Within r2SCAN with HSE06 band edges, a C substitutional on O (C_{O}) in rhombohedral RbSmO2 (space group R-3m) (in the growth that favours it most) (remark: further charges may be stable) is found to have a formation energy at the VBM for charge state -2 of 11.96 eV.
monoclinic Tl2Cu(SeO3)2 (space group C2/m) was studied in r2SCAN+rVV10, where its b-axis electron effective mass equals 3.7 m0 and its electron effective mass in a direction tilted 16 degrees from the perpendicular to the ab plane equals 18 m0.
Within DFT-r2SCAN, tetragonal ScZn2Ga (space group P4/mmm) is found to have a main component Vzz of the EFG tensor at Sc of 0.40 ×10²¹ V/m², an EFG asymmetry parameter η at the Sc site of 0.00, a size of the Sc NMR quadrupolar coupling CQ of 2.11 MHz, a position of the highest-frequency peak in the scandium NQR spectrum of 0.451 MHz, a main component Vzz of the EFG tensor at Zn of 2.56 ×10²¹ V/m² and an EFG asymmetry parameter η at the Zn site of 0.04.
Within r2SCAN+U+rVV10, monoclinic Fe(OH)Cl (space group P2_1/c) is found to have a calculated smallest direct gap of 3.46 eV.